Computed values

| Crystal | Symmetry | Case | Functional | Remark | Result |
|---|---|---|---|---|---|
| AlCa3 | P-6m2 | - | r2SCAN+D3(BJ) | - | N(E) within ~0.2 eV of E_F 1.044 states/eV per atom; mean magnitude of the group velocity on the Fermi surface 3.163 10⁵ m/s |
| AuPdCuMg | Pmmm | - | HSE | - | N(E) within ~0.2 eV of E_F 0.208 states/eV per atom; mean magnitude of the group velocity on the Fermi surface 8.889 10⁵ m/s; VRH shear modulus G 53.29 GPa; modulus of elasticity (Hill average) 139.3 GPa; Poisson's ratio (Voigt–Reuss–Hill average) 0.307; longitudinal wave velocity of the polycrystalline aggregate 4.224 km s⁻¹ |
| Sr2RuAlO6 | Fm-3m | +2% biaxial strain in the (001) plane | BEEF-vdW | not the ground state | N(E) within ~0.2 eV of E_F 0.126 states/eV per atom; spin polarisation of the electronic states near the Fermi level 26.74 %; largest on-site spin moment 1.867 μB; strain energy 7.573 meV per atom; half-trace of the in-plane stress tensor (compression negative) 5.194 GPa |
| TlLi3 | Fm-3m | under biaxial strain of +1% in the (111) plane, other dimensions fixed | WC | - | N(E) within ~0.2 eV of E_F 0.396 states/eV per atom; mean magnitude of the group velocity on the Fermi surface 8.383 10⁵ m/s |
| TiZr2Ge6 | C222 | - | GGA-PBEsol | - | N(E) within ~0.2 eV of E_F 0.441 states/eV per atom; VRH shear modulus G 91.69 GPa; modulus of elasticity (Hill average) 220.9 GPa; Poisson's ratio (Voigt–Reuss–Hill average) 0.205; longitudinal wave velocity of the polycrystalline aggregate 5.841 km s⁻¹; v_t (polycrystal) 3.559 km s⁻¹ |
| KSnS2 | R-3m | - | GGA-PBEsol | - | N(E) within ~0.2 eV of E_F 0.792 states/eV per atom; mean magnitude of the group velocity on the Fermi surface 2.363 10⁵ m/s; VRH shear modulus G 16.05 GPa; modulus of elasticity (Hill average) 42.46 GPa; elastic stiffness c11 56.73 GPa; elastic stiffness c12 28.14 GPa |
| SrBa | P63/mmc | - | WC | - | N(E) within ~0.2 eV of E_F 1.331 states/eV per atom |
| AlPdNb | P63/mmc | - | mBEEF | - | N(E) within ~0.2 eV of E_F 0.658 states/eV per atom |